Li1 Si1 (space group I41/a) was studied in HSE06 with spin–orbit coupling, where its undoped Seebeck coefficient with scattering by density of states (300 K) equals 234 μV/K, its undoped Seebeck coefficient with scattering by density of states (600 K) equals 81 μV/K and its undoped Seebeck coefficient with scattering by density of states (900 K) equals 37 μV/K.

MgGeAs2 (space group I-42d) was studied in r2SCAN with spin–orbit coupling, where its undoped Seebeck coefficient with scattering by density of states (600 K) equals -937 μV/K and its undoped Seebeck coefficient with scattering by density of states (900 K) equals -605 μV/K.

Within r2SCAN with spin–orbit coupling, Ag2 Ge1 O6 Te1 (space group R3) (remark: The undoped crystal's own electrons and holes change the coefficient by 10 μV/K or more up to 10¹⁸ per cm³ at 600 K and up to 10¹⁹ at 900 K, and the second set's often at heavier doping and lower temperature too. Those values, of which some even have their sign reversed, hang on the gap, and on giving electrons and holes the same relaxation time. r2SCAN usually makes a gap too narrow. HSE06 gives these bands a gap of 1.97 eV) is found to have a undoped Seebeck coefficient with scattering by density of states (600 K) of -616 μV/K and a undoped Seebeck coefficient with scattering by density of states (900 K) of -395 μV/K.

Within r2SCAN with spin–orbit coupling, P2 Sr1 Zn2 (space group P-3m1) (remark: The undoped crystal's own electrons and holes change the coefficient by 10 μV/K or more up to 10¹⁸ per cm³ at 900 K, and the second set's often at heavier doping and lower temperature too. Those values hang on the gap, and on giving electrons and holes the same relaxation time. r2SCAN usually makes a gap too narrow. HSE06 gives these bands a gap of 1.45 eV) is found to have a undoped Seebeck coefficient with scattering by density of states (600 K) of 279 μV/K and a undoped Seebeck coefficient with scattering by density of states (900 K) of 152 μV/K.